r2SCAN+rVV10 predicts that Si3Ge(112) [P-4m2] [diamond structure (110)] on BiVO4(010) [Pbcn] has an ideal work of separation (W_sep) of 1.45 J/m^2, a shortest distance across the interface of 1.66 Å and a dipole-induced potential shift at the interface of -0.108 eV.
r2SCAN meta-GGA predicts that CsRhS2 in R-3m has a Hill-averaged shear modulus G_H of 38.93 GPa, an E_Hill of 98.43 GPa, a second-order elastic constant C11 of 145.1 GPa, a second-order elastic constant C12 of 42.23 GPa and a second-order elastic constant C13 of 39.57 GPa.
HSE06 hybrid DFT gives a thin film exposing the (110) face of Mg2AuAg (about 9 Å thick, with Cu for the outermost Ag) a calculated energy band gap of 0.00 eV.
DFT (PBEsol) predicts that Li2O in Fm-3m has a lowest zone-center optical phonon frequency (negative if imaginary) of 450.6 cm-1, an average lattice thermal conductivity at 300 K of 20.79 W/mK and an isotopically pure lattice thermal conductivity κ_pure at 300 K, averaged over x, y and z of 21.48 W/mK.